First-principles data

Ca7SeCl12 (#148) by r2SCAN+rVV10 -> electron density-of-states effective mass 2.3 m_0, conduction-band effective DOS at 300 K 8.9e+19 cm^-3, spacing of the two lowest CBs 0.22 eV, valence-band hole effective mass 4.6 m_0, effective hole mass for density of states calculations 11 m_0, hole effective density of states (Nv) at 300 K 8.9e+20 cm^-3